1. tetragonal AgInS₂ (110)/tetragonal AgGaSe₂ (110), lattice match 2: r²SCAN+rVV10 with dielectric-dependent hybrid r²SCAN band edges (remark: not checked against measurements) valence band lineup (AgInS₂ measured from AgGaSe₂) -0.37 eV, conduction band lineup (AgInS₂ measured from AgGaSe₂) -0.22 eV
2. Ba₃In₂Pd₇ [C2/m]: PBEsol unit-cell parameter a 10.02 Å, lattice parameter b 5.774 Å, c 9.360 Å